Simulation summary

thortveitite-type Sc2Ge2O7 (C2/m), Ge and Sc on each other's sites, charge: 0 by r2SCAN → total energy change on exchanging the positions of two nearby atoms 2.08 eV
Bi2GeTe4 (R-3m), Bi and Ge on each other's sites, charge: 0 by r2SCAN+rVV10 → total energy change on exchanging the positions of two nearby atoms 0.14 eV
AlInP2 (I-42d), pair of Al_In and In_Al antisite defects, charge: 0 by r2SCAN → total energy change on exchanging the positions of two nearby atoms 0.18 eV
tetragonal perovskite BaO3Ti, pair of Ba_Ti and Ti_Ba antisite defects, charge: 0 by r2SCAN (remark: ends as another defect, in which an exchanged atom lies far from the site that it was given) → total energy change on exchanging the positions of two nearby atoms 6.26 eV
AsSiTe3 (R-3), pair of As_Te and Te_As antisite defects, charge: 0 by r2SCAN+rVV10 → total energy change on exchanging the positions of two nearby atoms 0.57 eV
Tm2O2S (P-3m1), O and S on each other's sites, charge: 0 by r2SCAN → total energy change on exchanging the positions of two nearby atoms 3.85 eV
Ruddlesden–Popper Sr3Ti2O7 (I4/mmm), Sr and Ti on each other's sites, charge: 0 by r2SCAN (remark: ends as another defect, in which an exchanged atom lies far from the site that it was given) → total energy change on exchanging the positions of two nearby atoms 5.56 eV